PET-OMat-S (machine-learned potential) run on LaCoP (No. 109), biaxially strained by +1.6% in the (001) plane (remark: without LO-TO splitting) finished: highest phonon wavenumber at q = 0 (without LO–TO splitting) = 320 1/cm